{"formula": "lucabindiite (KAs₄O₆Cl)", "xc": "r2SCAN", "cell volume V (Z = 1) [Å³]": 213.6}
{"formula": "tetragonal LaCoSn₅", "sg": "P4/mmm", "xc": "r2SCAN", "cell volume V (7 atoms) [Å³]": 167.9}
{"formula": "orthorhombic MoAg", "sg": "Pmma", "xc": "PBEsol", "cell volume V (Z = 2) [Å³]": 63.16}
{"formula": "rhombohedral YAl₃O₆", "sg": "R3", "xc": "PBE", "cell volume V (hexagonal axes) [Å³]": 296.5, "number of atoms in the cell": 30, "volume per atom [Å³]": 9.882}
{"formula": "rhombohedral SiSbTe₃", "sg": "R3̄", "xc": "r2SCAN+D3(BJ)", "cell volume V (hexagonal axes) [Å³]": 970.5, "number of atoms in the cell": 30, "volume per atom [Å³]": 32.35}
{"formula": "monoclinic Ba₆S₅Cl", "sg": "C2/m", "xc": "r2SCAN+rVV10", "cell volume V [Å³]": 774.2, "number of atoms in the cell": 24}
{"formula": "monoclinic Bi₂CuO₃(SO₄)", "sg": "C2/c", "xc": "r2SCAN+U", "cell volume V (88 atoms) [Å³]": 1204}
{"formula": "cubic ordered Ga₀.₅Al₀.₅Sb", "sg": "F4̄3m", "xc": "PBEsol", "cell volume V (64 atoms) [Å³]": 1853}
{"formula": "trigonal MgNb₂O₆", "sg": "P3̄", "xc": "r2SCAN", "cell volume V (9 atoms) [Å³]": 104.9}
{"formula": "orthorhombic Mn₅In", "sg": "Cmmm", "xc": "PBEsol", "cell volume V (Z = 2) [Å³]": 147.7}
{"formula": "trigonal Mg₆Pd₂Cu", "sg": "P3̄m1", "xc": "PBEsol", "cell volume V (9 atoms) [Å³]": 155.1, "volume per atom [Å³]": 17.24}
{"formula": "Ru3Rh", "sg": "P-6m2", "xc": "PET-MAD-S 1.6 (machine-learned potential)", "cell volume V [Å³]": 54.23, "number of formula units Z": 1}
{"formula": "rhombohedral MgPt₃Se₈", "sg": "R3̄m", "xc": "rVV10", "cell volume V (hexagonal axes, 36 atoms) [Å³]": 829.4}
{"formula": "rhombohedral Cs₂Rb₂BeAsP", "sg": "R3m", "xc": "PET-OMat-S (machine-learned potential)", "cell volume V (hexagonal axes) [Å³]": 858.1, "number of formula units Z": 3, "volume per atom [Å³]": 40.86}
{"formula": "rhombohedral RbAgBr₂", "sg": "R3̄m", "xc": "r2SCAN", "cell volume V (hexagonal axes, 12 atoms) [Å³]": 375.2}
{"formula": "CaPdGa", "sg": "P21/c", "xc": "r2SCAN", "cell volume V (12 atoms) [Å³]": 248.5}